DFT results

HSE06 + spin-orbit coupling predicts that holes in Sc2AlF9 (P-3m1) has a largest ratio of power factor to scattering time at 300 K of 35 ×10¹⁰ W/(m K² s), a largest ratio of power factor to scattering time at 600 K of 46 ×10¹⁰ W/(m K² s) and a largest ratio of power factor to scattering time at 900 K of 49 ×10¹⁰ W/(m K² s).
r²SCAN predicts that tetragonal Zn3WHf4 (P4/mmm) has an unscreened plasma energy of the conduction electrons of 3.37 eV, a minimum principal-axis bare plasma energy ħω_p,min of 2.09 eV, a ħω of the lowest plasmon of 16.88 eV, a fraction of incident sunlight absorbed by an opaque specimen of 46 %, a visible transmittance T_vis at a film thickness of 10 nm of 23 % and a spectral width of the indefinite-permittivity range of 0.00 eV.
HSE predicts that RbGdCdTe3 (Cmcm) has a computed min. direct gap of 2.27 eV and a bandgap calculated with spin–orbit coupling (SOC) of 1.86 eV.
r²SCAN gives tetragonal Nb2Te (P4/nmm) an electron-phonon interaction constant λel-ph of 1.07, a percentage of the electron-phonon coupling constant λ from the three lowest branches of 39 %, a superconducting Tc of 9.7 K, an anisotropic superconducting transition temperature of 11 K, a Tc (McMillan) of 9.8 K and a superconducting transition temperature from the Allen–Dynes formula of 10 K.
r²SCAN gives rhombohedral Zn17Ho2 (R-3m) an imaginary part of the interband dielectric function at 0.5 eV of 93, an imaginary part of the interband dielectric function at 0.75 eV of 67, an imaginary part of the interband dielectric function at 1 eV of 43, an imaginary part of the interband dielectric function at 1.25 eV of 30, an imaginary part of the interband dielectric function at 1.5 eV of 28 and an imaginary part of the interband dielectric function at 2 eV of 27.
r2SCAN+rVV10 gives orthorhombic Bi3Te (Pmm2) a Bi 6s electron count per atom (filled states) of 1.9, a Bi 6s-band center vs. EF (occupied states) of -11.05 eV, a Bi 6p electron count per atom (filled states) of 3.0, a Bi 6p-band center vs. EF (occupied states) of -2.94 eV, a Te 5s electron count per atom (filled states) of 1.9 and a Te 5s-band center vs. EF (occupied states) of -11.64 eV.
r²SCAN gives tetragonal Cu4LaP3 (P4/nmm) a color coordinate L* of 76, a redness (a*) of 0.00, a b* coordinate in CIELAB colour space of -3 and a C* value in CIELAB color space of 3.
r2SCAN+rVV10 shifted to the HSE06 gap gives monoclinic C12H19NO6 (P2_1) a zero-frequency electronic refractive index of 1.62, an electronic part of the relative permittivity (εel) of 2.63, a refractive index at a wavelength of 589 nm of 1.64, a Δn (long-wavelength limit) of 0.051, a double refraction for 589 nm light of 0.055 and an Abbe number Vd of 48.